Simulation summary

1. PbTi(BO₃)₂ (R3̄): DFT (r2SCAN) net moment 0.00 μB/formula unit